Ba3Y2O6 (barium yttrium oxide) in I4/mmm by PBEsol → unit cell volume (Z = 2) 400.3 Å³, volume per atom 18.20 Å³
calcium tetraborate (CaB4O7) in Cmcm by SevenNet-0 (machine-learned potential) → unit-cell volume 406.3 Å³, number of atoms in the cell 48
AgCuF6 (silver copper fluoride) in R-3 by PBEsol → volume of the conventional unit cell (hexagonal axes) 322.1 Å³, number of formula units Z 3, volume per atom 13.42 Å³
Zn in Fm-3m by HSE03 → unit cell volume 60.90 Å³, number of atoms in the cell 4
intermetallic MgAu3 in Pm-3m by EAM (force field) → volume of the unit cell 70.39 Å³, number of formula units Z 1
PtS2 in Fd-3m by r2SCAN → unit cell volume (48 atoms) 999.4 Å³
Lu1 O4 Sb1 in P2/c by r2SCAN → unit-cell volume (Z = 2) 149.2 Å³, volume per atom 12.43 Å³
Na1 O3 Rb1 Si1 in P21 by r2SCAN → volume of the conventional unit cell 362.2 Å³, number of atoms in the cell 24
CuZn2GaS4 in I-42m by r²SCAN+rVV10 → unit cell volume 301.6 Å³, number of formula units Z 2
Cd5HgSe6 (cadmium mercury selenide) in P-3m1 by PBEsol → volume of the conventional unit cell 270.1 Å³, number of atoms in the cell 12
intermetallic ZrNiAgAl in P-3m1 by BEEF-vdW → unit cell volume 136.3 Å³, number of formula units Z 2
pyrite-type platinum dibismuthide in Pa-3 by rev-vdW-DF2 → unit cell volume (12 atoms) 324.6 Å³, volume per atom 27.05 Å³